Calculated properties

CrNi4 (I4/m, No. 87)
functional: r2SCAN
remark: metallic, and in good metals electrons carry most of the heat
bulk/shear modulus ratio: 1.98
longitudinal acoustic velocity: 6.17 km s⁻¹
transverse sound velocity: 3.39 km s⁻¹
v_m: 3.78 km s⁻¹
Θ_D: 509 K
minimum lattice thermal conductivity κ_min: 1.5 W/mK

CrO4Ta (Cmmm, No. 65)
functional: r²SCAN+U
bulk/shear modulus ratio: 2.01
longitudinal acoustic velocity: 7.22 km s⁻¹
transverse sound velocity: 3.95 km s⁻¹
v_m: 4.41 km s⁻¹
Θ_D: 592 K
minimum lattice thermal conductivity κ_min: 1.7 W/mK

N2TaY (P6_3/mmc, No. 194)
functional: r2SCAN
remark: metallic, and in good metals electrons carry most of the heat
bulk/shear modulus ratio: 1.49
longitudinal acoustic velocity: 6.94 km s⁻¹
transverse sound velocity: 4.13 km s⁻¹
v_m: 4.57 km s⁻¹
Θ_D: 594 K
minimum lattice thermal conductivity κ_min: 1.6 W/mK

Cr4Ir5Zn (P4/mmm, No. 123)
functional: r2SCAN
remark: metallic, and in good metals electrons carry most of the heat
bulk/shear modulus ratio: 1.86
longitudinal acoustic velocity: 5.10 km s⁻¹
transverse sound velocity: 2.85 km s⁻¹
v_m: 3.17 km s⁻¹
Θ_D: 396 K
minimum lattice thermal conductivity κ_min: 1.1 W/mK